DFT results

compound, symmetry, case, theory, remark, result
BaPdF5, P-1, -, r2SCAN, -, net magnetic moment μ 0.00 Bohr magnetons per atom
Ag2GaAlO4, P-3m1, holes, r²SCAN with spin–orbit coupling, -, "S (600 K, doping 1e+18 cm⁻³) 841 uV/K; S (600 K, doping 1e+19 cm⁻³) 642 uV/K; S (600 K, doping 1e+20 cm⁻³) 444 uV/K; S (600 K, doping 1e+21 cm⁻³) 245 uV/K"
LuHCl, R-3m, "neutral Cl vacancy, Cl-rich", r²SCAN+rVV10, -, energy of formation 4.41 eV
cadmium sulfate, F-43m, -, r2SCAN, -, B0 60 GPa
BaSnPoO6, P312, -, r2SCAN, -, electron density-of-states effective mass 0.61 m_e; effective density of states in the conduction band at 300 K 1.2e+19 cm^-3; E_CB2 − E_CB1 3.66 eV; effective mass of a hole (m*h) 5.1 m_e; density-of-states mass md* for holes 20 m_e; effective valence band density of states (300 K) 2.2e+21 cm^-3
MnNiCu2, P4/mmm, -, r2SCAN, -, net magnetic moment μ 1.19 Bohr magnetons per atom
As4Se5, P2_1/m, -, MS0, -, electron effective mass 0.43 m_e
BaRuCdH6, Cm, -, PET-OMAD-S+D3(BJ) (machine-learned potential), -, lowest Γ-point phonon frequency excluding acoustic modes (imaginary reported as negative) 80.32 cm-1
Ba3NiO4, I4/mmm, -, PBEsol, -, second-order elastic constant C33 115.8 GPa; second-order elastic constant C44 18.05 GPa; νH 0.322; longitudinal sound velocity vl (polycrystalline) 4.646 km/s; shear sound speed (polycrystalline) 2.382 km/s; Debye temperature from elastic constants 310.5 K
MnPd3Zn2, Cmmm, -, r2SCAN, -, average volume of manganese atoms by Bader partitioning 11.2 Å³; average volume of palladium atoms by Bader partitioning 17.1 Å³; average volume of zinc atoms by Bader partitioning 11.4 Å³
CrSiAsO, Pmc2_1, at 300 K, r2SCAN, -, percentage ratio of third-order to harmonic forces under classical thermal sampling 18; % of heat-carrying phonon scattering from 4ph processes 8; coherence contribution to lattice thermal conductivity in percent 11
AgMg2AlS4, I-42m, -, phonons at Γ and the response to a field (r²SCAN), -, static dielectric constant used in AMSET 6.9; effective energy of the polar optical phonons 49 meV
Na3LaPu2Te6, C2/m, -, r²SCAN+rVV10, -, electron density-of-states effective mass 10 m_e; effective density of states in the conduction band at 300 K 8.2e+20 cm^-3; energy of the next same-spin conduction band above the lowest conduction band 0.00 eV; opposite-spin CB edge relative to the overall CB minimum 0.97 eV; effective mass of a hole (m*h) 0.49 m_e; density-of-states mass md* for holes 0.40 m_e
La2YSi2, P4/mbm, -, r2SCAN, -, shortest Si–Si bond length 2.47 Å; Y–Si nearest-neighbor distance 3.11 Å; La–Si nearest-neighbor distance 3.23 Å
Hf5RhSb2, I4/mcm, -, PET-MAD-S 1.6 (machine-learned potential), -, Voigt–Reuss–Hill shear modulus 50.12 GPa; Hill Young's modulus EH 132.1 GPa; second-order elastic constant C11 219.1 GPa; second-order elastic constant C12 96.82 GPa; second-order elastic constant C13 67.20 GPa; second-order elastic constant C33 196.4 GPa
NiPd2Pt9, P4/mmm, -, r2SCAN, -, D(EF) with spin-orbit interaction 1.41 per eV per atom
ordered Ba0.5Ca0.5O, Pnma, at 600 K, r2SCAN, -, percentage ratio of third-order to harmonic forces under classical thermal sampling 23; % of heat-carrying phonon scattering from 4ph processes 15; coherence contribution to lattice thermal conductivity in percent 24
MgBe2N2, P-3m1, -, TASK, -, computed band-gap energy 5.54 eV
InGa3BBi5, R3m, -, HSE06, -, computed band-gap energy 0.00 eV
La3Au4In4, Immm, -, r2SCAN, -, G-modulus 28.3 GPa; elastic modulus 76.1 GPa; Poisson ratio (ν) 0.34; theoretical density 10.2 g/cm3; inverse volume compressibility 80.4 GPa; universal anisotropy 0.54
RhAsTe, Pca2_1, -, r2SCAN, -, mean atomic volume 19.9 Å3/atom
La3CoInS7, P63, "(10-10) surface, ending in S over S and La", r2SCAN, -, surface energy 0.63 J/m²
lanthanum oxyiodide, P4/nmm, -, r²SCAN+rVV10, without LO-TO splitting, maximum zone-center phonon frequency (no LO-TO splitting) 460 cm-1
Nb2Pd6Pt, C2/m, -, r2SCAN, -, interband ε2 at 3 eV 28; interband ε2 at 5 eV 7.5